{"compound": "ScSe/Si(110)", "method": "r2SCAN meta-GGA", "interface energy [J/m²]": 0.59}